Calculated properties

intermetallic NiTi (No. 139); MEAM (force field) (remark: doubtful: it relaxed to a cell whose proportions differ from the given one's by over 8%); cell volume: 431.8 Å³; number of atoms in the cell: 32; volume per atom: 13.49 Å³
Ga₃P₂Bi (No. 156); PET-OMAD-S (machine-learned potential); unit cell volume (6 atoms): 140.6 Å³
RbKO (rubidium potassium oxide) (No. 166); AM05; volume of the conventional unit cell (hexagonal axes): 422.1 Å³; number of formula units Z: 6
intermetallic Ti₂In (No. 139); HSE06; unit cell volume: 109.2 Å³; number of atoms in the cell: 6
V3Co4Si (Pmmm); MACE-MPA-0 (machine-learned potential) (remark: doubtful: it relaxed to a cell whose proportions differ from the given one's by over 8%); volume of the conventional unit cell (8 atoms): 92.94 Å³; volume per atom: 11.62 Å³
intermetallic CdScAu (No. 189); r2SCAN+SOC; unit cell volume: 178.9 Å³; number of atoms in the cell: 9
Cd₂SSe (No. 115); PBEsol; unit cell volume: 105.9 Å³; number of formula units Z: 1; volume per atom: 26.48 Å³
ordered In₀.₂Sc₀.₂Ga₀.₂Al₀.₄N (No. 8); PET-OMAD-S (machine-learned potential); volume of the conventional unit cell (20 atoms): 245.3 Å³